{"compound": "Zn3Hf", "space_group": "#139", "method": "r²SCAN+SOC", "cell volume [Å³]": 125.5, "number of atoms in the cell": 8, "volume per atom [Å³]": 15.68}
{"compound": "LiCo2SbSe4", "space_group": "I-42m", "method": "MACE-MPA-0 (machine-learned potential)", "cell volume [Å³]": 373.0, "number of formula units Z": 2, "volume per atom [Å³]": 23.31}
{"compound": "calcite-type TiBO3", "method": "CHGNet 0.3.0 (machine-learned potential)", "cell volume (hexagonal axes) [Å³]": 287.8, "number of atoms in the cell": 30}
{"compound": "C4H3P3", "space_group": "#7", "method": "r²SCAN+D4", "cell volume (Z = 2) [Å³]": 311.4, "volume per atom [Å³]": 15.57}
{"compound": "Ga2Cd2O5", "space_group": "#160", "method": "PBEsol", "cell volume (hexagonal axes) [Å³]": 337.8, "number of atoms in the cell": 27, "volume per atom [Å³]": 12.51}
{"compound": "Ga2MnSi3", "space_group": "#115", "method": "r²SCAN", "cell volume (Z = 13) [Å³]": 1372, "volume per atom [Å³]": 17.59}
{"compound": "MoMgSi2", "space_group": "#123", "method": "r²SCAN+rVV10", "cell volume (Z = 3) [Å³]": 185.3}
{"compound": "HfZnCu2S4", "space_group": "#121", "method": "HSE06", "cell volume (16 atoms) [Å³]": 323.8}
{"compound": "AlGa2In2N5", "space_group": "#20", "method": "GFN1-xTB (tight binding)", "cell volume (40 atoms) [Å³]": 574.3}
{"compound": "Zn2MgSrF8", "space_group": "#65", "method": "PET-MAD-S 1.6 (machine-learned potential)", "cell volume [Å³]": 312.7, "number of atoms in the cell": 24}
{"compound": "CaLa2Ag6", "space_group": "P6/mmm", "method": "PET-OMat-S (machine-learned potential)", "cell volume [Å³]": 223.4, "number of formula units Z": 1, "volume per atom [Å³]": 24.82}
{"compound": "AlZn4AuAgPd3", "space_group": "#99", "method": "r²SCAN+rVV10", "cell volume (Z = 1) [Å³]": 144.4}
{"compound": "NaAu(IO3)4", "space_group": "P21/c", "method": "r²SCAN", "cell volume [Å³]": 549.4, "number of atoms in the cell": 36}